First-principles data

Within DFT (PBEsol), MnFe₃ [#194] (remark: doubtful) is found to have a unit cell volume of 80.11 Å³ and a number of formula units Z of 2.